Simulation summary

| compound | space group | theory | result |
|---|---|---|---|
| triclinic strontium ruthenium oxide (Sr2Ru3O10) | P-1, #2 | HSE06 | computed least direct gap 1.23 eV |
| orthorhombic Ca2B2O5 | P212121, #19 | r2SCAN | computed least direct gap 5.52 eV |
| rhombohedral potassium lanthanum oxide (KLaO2) | R-3m, #166 | GW (G0W0@r2SCAN) | computed least direct gap 5.87 eV; quasiparticle weight at valence top 0.76; quasiparticle weight at conduction bottom 0.84; computed band gap with spin-orbit coupling 5.79 eV; computed least direct gap with spin-orbit coupling 5.79 eV |
| monoclinic C7H6CuIN4 | C2, #5 | HSE06 | computed least direct gap 2.97 eV; computed band gap with spin-orbit coupling 2.80 eV; computed least direct gap with spin-orbit coupling 2.90 eV |
| K2ZrI2Br4 | C2/m | r2SCAN+rVV10 | computed least direct gap 2.70 eV; computed band gap with spin-orbit coupling 2.42 eV |
| orthorhombic lanthanum nickel gallium selenide (La2NiGaSe5) | Cmc21, #36 | HSE06 | computed least direct gap 0.88 eV |
| NaIn4I5 | I4/m | HSE06 | computed least direct gap 2.10 eV; computed band gap with spin-orbit coupling 2.04 eV; computed least direct gap with spin-orbit coupling 2.04 eV |
| Bi2MgMnS4Cl2 | C2/m | r2SCAN | computed least direct gap 1.75 eV; computed band gap with spin-orbit coupling 1.16 eV |